Simulation summary

hybrid DFT (HSE06) predicts that MnN (space group R3m) has a density ρ of 4.91 g/cc and a signed distance to the hull of all other phases (positive above) of 264 meV/atom. DFT (r2SCAN) predicts that trigonal indium hafnium nitride InHf2N3 (space group P-3m1) has a density ρ of 10.07 g/cc, a signed distance to the hull of all other phases (positive above) of 144 meV/atom and a cohesive energy per atom of 6.24 eV/atom. DFT (r2SCAN) gives orthorhombic calcium zinc cobalt telluride CaZn2CoTe4 (space group Pmn21) a density ρ of 5.27 g/cc, a signed distance to the hull of all other phases (positive above) of 69 meV/atom and a cohesive energy per atom of 3.08 eV/atom. DFT (r2SCAN) gives CoRu2Ni3Si6 (space group P4mm) a density ρ of 7.047 g/cc, a mean nearest-neighbour distance of 2.334 Å, an a-axis lattice constant of 3.089 Å and a c-axis length of 14.96 Å. r2SCAN+rVV10 predicts that amorphous Si84Zr16 oxynitride with 29% N (remark: a learned potential made the glass) has a density ρ of 3.00 g/cc. r2SCAN+U gives CuCoO2 (space group C2/m) a density ρ of 6.48 g/cc and a signed distance to the hull of all other phases (positive above) of 47 meV/atom. DFT (PBEsol) predicts that Na3NiO2 (space group P42/mnm) (spins alternating (001) planes) has a density ρ of 2.888 g/cc and a mean nearest-neighbour distance of 2.052 Å. r2SCAN+U predicts that La4Ti2O9 (space group P2/c) has a density ρ of 6.46 g/cc and a signed distance to the hull of all other phases (positive above) of 80 meV/atom. DFT (r2SCAN) predicts that Ruddlesden–Popper Ru3Sr4O10 (space group Cmce) has a density ρ of 6.20 g/cc, a signed distance to the hull of all other phases (positive above) of -1 meV/atom, a cohesive energy per atom of 5.38 eV/atom and a DOS at EF of 0.16 per eV per atom. r2SCAN+rVV10 gives La2BiN (space group P4/nmm) a density ρ of 7.56 g/cc, a signed distance to the hull of all other phases (positive above) of -47 meV/atom, a cohesive energy per atom of 5.46 eV/atom and a DOS at EF of 0.06 per eV per atom. DFT (r2SCAN) predicts that TaRu4Al3 (space group P4/mmm) has a density ρ of 9.96 g/cc, a signed distance to the hull of all other phases (positive above) of -6 meV/atom, a cohesive energy per atom of 6.27 eV/atom and a DOS at EF of 0.49 per eV per atom. r2SCAN+rVV10 predicts that (Sn0.72Si0.28)O2 glass (remark: a learned potential made the glass) has a density ρ of 5.17 g/cc.